Computed values

Compound  Space group  Method  Unit-cell volume (64 atoms) [Å³]
Nb2TiBa3O10  No. 63  r²SCAN  910.7